Simulation summary

crystal, symmetry, method, result
Ta2V3Si, R-3m, r2SCAN, density of states at the Fermi energy 0.85 per eV per atom
Y₆MnSi₂S₁₄, P3, r2SCAN and PBEsol+U, strongest IR peak position 503 cm-1; highest infrared intensity among the vibrational modes 1868 km/mol; IR intensity summed over all modes 12270 km/mol; max. polar LO freq. 576 cm-1